anisotropic Eliashberg theory in PBEsol, with spin-orbit coupling gives Ir3Cu (Pm-3m) a superconducting transition temperature from anisotropic Eliashberg theory including spin-orbit coupling of 11.6 K.